First-principles data

Compound & Symmetry & Case & Theory & Remark & Result & expt. \\
\hline
tetragonal indium phosphide & P42/mnm, no. 136 & - & GW (G₀W₀@r2SCAN) & - & calculated minimum direct band gap 1.491 eV & InP (zincblende, F-43m): band gap 1.42 eV (direct) \\
tetragonal Cu-Ag-In compound CuAgIn4 & P4/mmm, no. 123 & - & r²SCAN & - & lowest optical phonon frequency at Γ (imaginary shown as negative) 68.82 cm-1 & - \\
monoclinic gallium dibromide & C2/m, no. 12 & - & HSE06 & - & effective mass of electrons 0.39 mₑ & - \\
Ba2SnO4(001) (I4/mmm)/InGaO3(11-20) (P63/mmc) junction & - & - & r2SCAN+rVV10 with HSE06 band edges & - & valence band offset Ev(Ba2SnO4) − Ev(InGaO3) -0.521 eV; conduction band offset Ec(Ba2SnO4) − Ec(InGaO3) 0.603 eV & - \\
Tl5As & C2/m & (201) surface & r²SCAN & - & surface energy γ 0.24 J/m² & - \\
cubic lanthanum copper titanium oxide LaCu3Ti4O12 & Im-3, no. 204 & - & r2SCAN+U & - & lanthanum 5d occupation number per atom 1.2; DOS-weighted average of E − EF over occupied La 5d states -5.09 eV; lanthanum 4f occupation number per atom 0.2; DOS-weighted average of E − EF over occupied La 4f states -3.97 eV; copper 3d occupation number per atom 9.4; DOS-weighted average of E − EF over occupied Cu 3d states -4.12 eV & - \\
V2O3F3 & P1 & - & r2SCAN+U & - & compression modulus 34 GPa & - \\
trigonal cobalt gallium germanide Co2Ga2Ge (10-10) & P-3m1, no. 164 & terminated by a half layer of Ge over CoGa & r²SCAN & - & tensile surface stress τ averaged over in-plane directions 1.6 N/m & - \\
Ba2MgZnBi4 & I-4m2 & - & r2SCAN+rVV10 & - & wavelength of the reflectance dip 720 nm; reflectance at the local minimum of the reflection spectrum 24 % & - \\
monoclinic Ba-Ir-Ag compound Ba4Ir3Ag & Pm, no. 6 & - & r²SCAN & - & absorptive part of the interband relative permittivity at 0.5 eV 27; absorptive part of the interband relative permittivity at 0.75 eV 30; absorptive part of the interband relative permittivity at 1 eV 25; absorptive part of the interband relative permittivity at 1.25 eV 17; absorptive part of the interband relative permittivity at 1.5 eV 16; absorptive part of the interband relative permittivity at 2 eV 15 & - \\
orthorhombic Mg4Se3S & Pmn21, no. 31 & V_S center & r2SCAN+rVV10 with HSE06 band edges & further charges may be stable & zero-phonon line (ZPL) for electron capture at q = +1 1.95 eV; Franck-Condon shift dFC for capture of an electron by a center of charge +1 1.17 eV; emission maximum assuming radiative electron capture by a center of charge +1 0.78 eV; luminescence band width at room temperature for capture of an electron by the defect with charge +1 0.59 eV & - \\
monoclinic titanium niobium oxide & Cm, no. 8 & holes & r2SCAN + spin-orbit coupling & The holes are so heavy that they may hop rather than move in bands, which the calculation assumes & Seebeck coefficient S at T = 600 K and doping concentration 1e+18 cm⁻³ 825 uV/K; Seebeck coefficient S at T = 600 K and doping concentration 1e+19 cm⁻³ 627 uV/K; Seebeck coefficient S at T = 600 K and doping concentration 1e+20 cm⁻³ 428 uV/K; Seebeck coefficient S at T = 600 K and doping concentration 1e+21 cm⁻³ 224 uV/K & - \\
monoclinic LaBaAs2Se6 & P21/c, no. 14 & - & r2SCAN+rVV10 & - & mh at 16° to [100] 0.84 mₑ; effective hole mass along a direction tilted 16° from the normal to the a–b plane 1.7 mₑ; hole effective mass along the b axis 2.0 mₑ & - \\
hexagonal vanadium molybdenum zirconium nitride V2MoZrN4 & P-6m2, no. 187 & - & PBEsol & - & formation energy from the elements -1.07 eV atom⁻¹ & - \\
amorphous Ge39Se40Te21 & - & - & r2SCAN with HSE06's shift & a learned potential made the glass; this method failed a lab check: Tauc gap, between like materials & calculated optical gap E_opt from Tauc extrapolation 0.893 eV & - \\
triclinic barium chromium tin chloride BaCrSn2Cl8 & P-1, no. 2 & - & HSE06 & - & magnitude of the largest Cr magnetic moment within atomic spheres 3.48 μ_B & - \\
Sc6GeS5 & C2/m & - & r²SCAN & - & modulus of rigidity 61.8 GPa; Young's modulus (Y) 153 GPa; Poisson ratio 0.24; crystal density 3.81 g/cc; modulus of hydrostatic compression 98.8 GPa; universal anisotropy factor AU 0.77 & - \\
LaTiBiO6 & P312 & - & SevenNet-l3i5 (machine-learned potential) & - & lowest optical phonon frequency at Γ (imaginary shown as negative) 76.89 cm-1 & - \\
monoclinic niobium molybdenum platinum telluride NbMo2PtTe8 & P2/m, no. 10 & - & rev-vdW-DF2 & - & mean distance d_avg of the 6 nearest atoms from the Nb site 2.787 angstrom & - \\
Ni3Ti-type Pt3Ti & - & under +3.38% shear between [0001] and [11-20] & TPSS & - & average DOS within approximately ±0.4 eV of the Fermi level 0.559 states/eV per atom & - \\
Fe3Al5O12 & C2/m & - & r2SCAN+U & - & magnetic moment 0.00 μ_B/atom & - \\
triclinic C12H4I4Se2S4 & P-1, no. 2 & at 8 GPa & HSE06 & - & calculated minimum direct band gap 0.226 eV & - \\
orthorhombic SnSr2SeS3 & Ama2, no. 40 & - & r2SCAN and r2SCAN+rVV10 & - & maximum Pockels coefficient r_max 3.83 pm/V; largest product of the cubed refractive index and the Pockels coefficient 43.5 pm/V; maximum n³r/ε with ε along the applied field 3.93 pm/V & - \\
CaPdAg & Imma & - & r²SCAN & - & calcium electric field gradient (Vzz) -0.28 ×10²¹ V/m²; electric field gradient asymmetry η at the calcium nucleus 0.94; magnitude of the Ca quadrupole coupling constant 0.275 MHz; highest Ca NQR frequency 0.053 MHz; palladium electric field gradient (Vzz) -10.9 ×10²¹ V/m²; electric field gradient asymmetry η at the palladium nucleus 0.10 & - \\